Pr₂CF₂ (space group P3̄m1, #164) by rev-vdW-DF2 -> unit-cell volume (5 atoms) 86.40 Å³